crystal	space group	system	method	remark	result
FeNi5Pd12	No. 65	-	DFT (r2SCAN)	-	saturation magnetisation μ_0M_s 0.57 T; spin polarization at the Fermi level -69 %
SiB5.6C13.4 glass (density 2.778 g/cm³)	-	-	r2SCAN+rVV10	a learned potential made the glass	κ_min (Cahill-Pohl, 300 K) 1.9 W/(m·K); high-temperature k_min from the Cahill model 4.1 W/(m·K); longitudinal sound speed c_L 13.1 km/s; transverse sound velocity v_t 7.68 km/s
ZrSnSSe3	P3m1	at 0.5 GPa	HSE06+D3	-	calculated band gap 1.29 eV
PbO2	No. 87	under uniaxial strain of -4.5% in the [110] direction, other dimensions fixed	DFT (r2SCAN)	-	lowest zone-centre optic mode frequency (negative when imaginary) 43.11 cm^-1
TiRhIrPt	No. 47	-	DFT (r2SCAN)	-	compression modulus 281 GPa
TiPtS2Se2	No. 164	under 6 GPa	r2SCAN+D3(BJ)	-	lowest zone-centre optic mode frequency (negative when imaginary) 54.75 cm^-1
Na2PbSnF6	No. 146	-	r2SCAN shifted to the HSE06 gap + SOC	-	real part of the refractive index at 589 nm with the electric field perpendicular to c 1.72; real part of the refractive index for E ∥ c at 589 nm 1.71
BaSc2Bi2O	No. 123	-	r2SCAN+rVV10	metallic, and in good metals electrons carry most of the heat	bulk modulus divided by modulus of rigidity 1.60; longitudinal wave speed c_L 3.90 km/s; shear wave velocity 2.27 km/s; mean sound speed 2.52 km/s; T_D 254 K; theoretical minimum κ_L 0.54 W/(m·K)
Nb2Se2S	P21/m	-	DFT (r2SCAN)	-	nearest-neighbour Nb–S distance 2.45 angstrom; nearest-neighbour Nb–Se distance 2.52 angstrom
Cs2TiGe3O9	No. 176	-	hybrid DFT (HSE06)	-	high-frequency dielectric constant 3.29; refr. index 1.81; n_max − n_min 0.079; sub-bandgap reflectance 0.084; electronic polarizability α_e 24.3 Å³ per formula unit
cristobalite-type BAsO4	-	F atom occupying an O lattice site	r2SCAN with HSE06 band edges	further charges may be stable	PL FWHM (300 K, hole capture, initial charge -1) 0.79 eV
Mg2Au5Al	No. 55	-	DFT (r2SCAN)	-	absolute value of the nuclear quadrupole coupling constant of aluminum 3.80 MHz; Al NQR frequency ν_NQR (highest line) 1.06 MHz
zirconium hafnium lanthanum titanium oxide glass (Zr0.35Hf0.25La0.25Ti0.15O1.875)	-	-	r2SCAN+rVV10	a learned potential made the glass	harmonic specific heat at 500 K 0.435 J g⁻¹ K⁻¹; harmonic specific heat at 600 K 0.448 J g⁻¹ K⁻¹
Sc2O2S	P63/mmc	-	DFT (r2SCAN)	-	absolute value of the nuclear quadrupole coupling constant of oxygen 1.11 MHz; O NQR frequency ν_NQR (highest line) 0.332 MHz; zz component of the S electric-field-gradient tensor in its principal axis system 1.80 ×10²¹ V/m²; asymmetry parameter η of the S EFG tensor 0.00; absolute value of the nuclear quadrupole coupling constant of sulfur 3.01 MHz; S NQR frequency ν_NQR (highest line) 1.51 MHz
Cu2TlBSe4	No. 82	-	SevenNet-l3i5+D3(BJ) (machine-learned potential)	-	lowest zone-centre optic mode frequency (negative when imaginary) 44.00 cm^-1
CaYMo2O6	No. 6	-	r2SCAN+U	-	energy above hull (E_hull) 9 meV per atom; density 5.65 g/cm3
CsAgBr2	Cmcm	-	r2SCAN+rVV10	-	zz component of the Cs electric-field-gradient tensor in its principal axis system 1.35 ×10²¹ V/m²; asymmetry parameter η of the Cs EFG tensor 0.45; absolute value of the nuclear quadrupole coupling constant of cesium 0.112 MHz; Cs NQR frequency ν_NQR (highest line) 0.024 MHz; zz component of the Ag electric-field-gradient tensor in its principal axis system -3.88 ×10²¹ V/m²; asymmetry parameter η of the Ag EFG tensor 0.60
Pt5Ag2ZnB2	No. 127	-	DFT (r2SCAN)	-	imaginary dielectric function ε_2 (interband only) at 3 eV 11; imaginary dielectric function ε_2 (interband only) at 5 eV 7.3
ScTiBe2Si2	No. 164	-	DFT (r2SCAN)	-	V/N 13.8 A^3/atom
Mg2AuAlSe4	No. 121	-	r2SCAN+rVV10	-	absolute value of the nuclear quadrupole coupling constant of aluminum 0.872 MHz; Al NQR frequency ν_NQR (highest line) 0.262 MHz; zz component of the Se electric-field-gradient tensor in its principal axis system 10.1 ×10²¹ V/m²; asymmetry parameter η of the Se EFG tensor 0.76
cubic ZrO2	No. 225	-	DFT-PBEsol	-	lowest zone-centre optic mode frequency (negative when imaginary) 247.4 cm^-1
IrCo2Al2Ga	No. 139	-	DFT-PBEsol	-	mixing energy relative to IrCo2Al3 and IrCo2Ga3 in the P4/mmm structure 12.39 meV per atom; Voigt-Reuss-Hill Poisson ratio ν_VRH 0.281; polycrystalline longitudinal sound velocity 5.981 km/s; polycrystalline shear wave velocity 3.298 km/s; Debye temperature (elastic) 476.7 K
Be3SiAs2Te2	No. 115	temperature: 300	r2SCAN+rVV10	-	c-axis phonon thermal conductivity κ_ph at T = 300 K (Boltzmann transport equation, r²SCAN meta-GGA) 42.93 W/(m·K)
Cs2Bi2MnS5 (101) surface	No. 62	top layer S, then Mn	r2SCAN+rVV10	-	atom-projected moment m of the Mn atoms closest to the surface 4.10 Bohr magnetons